rhombohedral Sc₃SnS₆ (R-3, rhombohedral)
functional: r2SCAN meta-GGA
bulk modulus K: 72 GPa